formula; space group; system; functional; remark; result
LaYCu; I4mm; -; r²SCAN; -; "plasma frequency 3.07 eV; rms Fermi velocity 3.02 ×10⁵ m/s; resistivity times mean free path 17.9 ×10⁻¹⁶ Ω m²; lowest plasma frequency 2.20 eV; highest plasma frequency 3.42 eV; resistivity times mean free path along best axis 15.0 ×10⁻¹⁶ Ω m²"
Na₃CrO₄; No. 4; -; r²SCAN+U; -; magnetisation 0.10 T
Co₈Ga; No. 139; -; r²SCAN; -; energy of formation 0.0 eV/atom
Al₄₀O₆₀ glass; -; vacancy on the oxygen site; HSE; "this method failed its lab check; a learned potential made the glass; often metastable"; standard deviation over sites of the transition level above valence band (0/-1) 0.24 eV